Simulation summary

Crystal	Symmetry	Theory	Density of states within about 0.4 eV of the Fermi level [states/eV per atom]	Shear modulus (Hill average) [GPa]	Young's modulus (Hill average) [GPa]	Highest zone-centre vibration of the computed cell [cm⁻¹]	Poisson's ratio (Hill average)	Longitudinal speed of sound in a polycrystal [km/s]
Cu8 Ni1 Rh1	P2/m, monoclinic	HSE06 hybrid DFT	0.321	58.05	154.2	252.6	0.328	4.944